DFT results

With DFT-r2SCAN, we obtain for helium at an interstitial site in polar orthorhombic hafnium oxide [Pca2_1, No. 29] a binding energy of one added He atom of -1.80 eV, a volume that one added He atom takes up of 4.1 Å³ and a change of the cell's net moment with one He atom added of 0.00 μB.
With DFT-r2SCAN, we obtain for helium at an interstitial site in Hf2In2N [P-3m1, No. 164] a binding energy of one added He atom of -1.73 eV, a volume that one added He atom takes up of 7.1 Å³ and a change of the cell's net moment with one He atom added of 0.00 μB.